{"compound": "AgCa₂In", "space_group": "P4/mmm", "method": "HSEsol", "cell volume (Z = 1) [Å³]": 105.6, "volume per atom [Å³]": 26.40}
{"compound": "Be₄F₆O", "space_group": "F4̄3m", "method": "GGA-PBE", "volume of the unit cell [Å³]": 453.2, "number of atoms in the cell": 44}